Ti₃C₂N in P3̄m1 was studied in isotropic Eliashberg theory in r2SCAN, where its Tc (iso. Eliashberg, r2SCAN) equals 0.0 K.